DFT results

Q: What does r2SCAN+rVV10 give for RbLiTlCl3 in P21/m?
A: The number of 4p electrons per rubidium atom in filled states is 6.0, the centroid of the occupied Rb 4p PDOS (E_VBM = 0) is -9.20 eV, the number of 6s electrons per thallium atom in filled states is 1.9, the centroid of the occupied Tl 6s PDOS (E_VBM = 0) is -2.90 eV, the number of 6p electrons per thallium atom in filled states is 0.8 and the number of 3p electrons per chlorine atom in filled states is 5.7.

Q: What does r2SCAN+rVV10 give for GaUI6 in C2/m?
A: The number of 4s electrons per gallium atom in filled states is 1.7, the centroid of the occupied Ga 4s PDOS (E_VBM = 0) is -4.10 eV, the number of 4p electrons per gallium atom in filled states is 1.4, the number of 6d electrons per uranium atom in filled states is 2.5, the number of 5f electrons per uranium atom in filled states is 2.9 and the centroid of the occupied U 5f PDOS (E_VBM = 0) is -1.03 eV.

Q: What does r²SCAN give for BaRhZnGa in R3m?
A: The number of 5p electrons per barium atom in filled states is 6.0, the DOS-weighted average of E − E_F over occupied Ba 5p states is -14.09 eV, the number of 4d electrons per rhodium atom in filled states is 8.7, the DOS-weighted average of E − E_F over occupied Rh 4d states is -2.21 eV, the number of 3d electrons per zinc atom in filled states is 10 and the DOS-weighted average of E − E_F over occupied Zn 3d states is -7.51 eV.

Task: estimate the r²SCAN result for HfMn2Ge2 in I4/mmm.
Answer: number of 5d electrons per hafnium atom in filled states 3.1, DOS-weighted average of E − E_F over occupied Hf 5d states -2.69 eV, number of 3d electrons per manganese atom in filled states 5.9, DOS-weighted average of E − E_F over occupied Mn 3d states -2.28 eV, number of 4s electrons per germanium atom in filled states 1.3 and DOS-weighted average of E − E_F over occupied Ge 4s states -9.88 eV